First-principles data

crystal, space group, method, result
NaZn3Al, P6/mmm, DFT (PBE), unit-cell volume (10 atoms) 182.9 Å³
trigonal ordered Mg₀.₅Zn₀.₅Se, #156, revPBE, unit-cell volume 103.6 Å³; number of atoms in the cell 4
TaWS5, C2/c, DFT (r2SCAN), unit-cell volume (28 atoms) 601.1 Å³
orthorhombic Rb₃LiSi₄, #62, DFT (r2SCAN), unit-cell volume 996.8 Å³; number of formula units Z 4; volume per atom 31.15 Å³
Rb2HgPdF6, I4/m, DFT (r2SCAN), unit-cell volume 343.6 Å³; number of formula units Z 2; volume per atom 17.18 Å³
orthorhombic YMgCo₂Ni₂, #44, DFT (r2SCAN), unit-cell volume (Z = 2) 171.8 Å³
cubic CaPdBi, #216, DFT (r2SCAN), unit-cell volume 309.1 Å³; number of atoms in the cell 12
CrB-type LaGa, Cmcm, r2SCAN+rVV10, unit-cell volume (Z = 4) 220.5 Å³
cubic La₃BeO, #221, DFT (r2SCAN), unit-cell volume 124.2 Å³; number of atoms in the cell 5
cubic H₂SiO₂, #204, DFT (r2SCAN), unit-cell volume 715.8 Å³; number of atoms in the cell 60
monoclinic Y₂PdGeSi, #12, DFT (r2SCAN), unit-cell volume 406.2 Å³; number of formula units Z 4
hexagonal Ta₃Mo₃Ge₂Si, #189, DFT (r2SCAN), unit-cell volume (9 atoms) 140.5 Å³
cubic Bi₄SiSe₈, #216, DFT (r2SCAN), unit-cell volume 1602 Å³; number of atoms in the cell 52
orthorhombic V₅Os, #65, DFT (r2SCAN), unit-cell volume 158.7 Å³; number of formula units Z 2; volume per atom 13.22 Å³
half-Heusler LiZnN, -, B3LYP, unit-cell volume 118.9 Å³; number of formula units Z 4
tetragonal Ta₇Mo₂Sn, #129, r2SCAN+rVV10, unit-cell volume 355.8 Å³; number of formula units Z 2
hexagonal Cs₂NaP, #194, DFT (PBEsol), unit-cell volume 300.8 Å³; number of formula units Z 2; volume per atom 37.59 Å³
LiMgPdSn-type TiFeCoAl, -, r2SCAN+rVV10, unit-cell volume 189.9 Å³; number of formula units Z 4
trigonal CdZnO₂, #156, r2SCAN+D4, unit-cell volume 55.13 Å³; number of formula units Z 1; volume per atom 13.78 Å³
tetragonal ScTiGa, #129, PET-OMat-S (machine-learned potential), unit-cell volume (Z = 2) 115.7 Å³
cubic VMnCoGa, #216, DFT (r2SCAN), unit-cell volume 196.3 Å³; number of atoms in the cell 16; volume per atom 12.27 Å³
monoclinic Sr₅Ca₃Mn₇TiO₂₄, #8, r2SCAN+U, unit-cell volume (Z = 2) 868.8 Å³
orthorhombic CuSiO₃, #51, r2SCAN+U, unit-cell volume (10 atoms) 115.6 Å³
triclinic C₁₀H₂₀O₂Si, #2, r2SCAN+rVV10, unit-cell volume (Z = 2) 512.8 Å³